First-principles data

[MACE-MPA-0 (machine-learned potential)] hexagonal Zr2VFe3 (#194): unit-cell volume = 179.9 Å³, number of formula units Z = 2
[DFT (PBEsol)] Ag5In3Bi4 (Pmm2): unit-cell volume (12 atoms) = 287.0 Å³
[HSE06 hybrid DFT] monoclinic PbCu2O3 (#10): cell volume = 82.52 Å³, number of formula units Z = 1
[r²SCAN+rVV10] BaHgO2 (P63/mcm): cell volume (24 atoms) = 493.7 Å³, volume per atom = 20.57 Å³
[PET-OMat-S (machine-learned potential)] monoclinic Cd3Hg2Se3Te2 (#8): conventional cell volume (20 atoms) = 653.0 Å³
[r²SCAN+rVV10] hexagonal Nb3AsTe3 (#176): volume of the conventional unit cell = 336.3 Å³, number of atoms in the cell = 14
[PBE+D3(BJ)] monoclinic WMoS2Se2 (#6): unit cell volume = 110.5 Å³, number of formula units Z = 1
[r2SCAN meta-GGA] yavapaiite-type BaTi(PO4)2: cell volume (24 atoms) = 333.4 Å³
[r2SCAN meta-GGA] tetragonal Sc3TiRh4 (#123): unit-cell volume = 129.0 Å³, number of atoms in the cell = 8, volume per atom = 16.12 Å³
[PET-OMAD-S (machine-learned potential)] In2Ga5As7 (I-4m2): cell volume = 678.8 Å³, number of atoms in the cell = 28
[MACE-MPA-0 (machine-learned potential)] Cu3Zn2O5 (R-3m): volume of the conventional unit cell (hexagonal axes, 30 atoms) = 296.3 Å³
[DFT (PBEsol)] rhombohedral InAl4As4Bi (#160): conventional cell volume (hexagonal axes, Z = 3) = 766.3 Å³
[MS-PBEl] tetragonal HfTiMnPd (#99): unit cell volume (4 atoms) = 61.74 Å³
[DFT (PBE)] hexagonal MnZn3 (#187) (remark: not the ground state): unit cell volume = 55.63 Å³, number of atoms in the cell = 4
[PET-OMAD-S (machine-learned potential)] MgCdSn2O6 (R3): unit cell volume (hexagonal axes) = 363.4 Å³, number of formula units Z = 3, volume per atom = 12.11 Å³
[DFT (PBEsol)] orthorhombic In3Ga2AlAs6 (#25): unit cell volume = 303.9 Å³, number of atoms in the cell = 12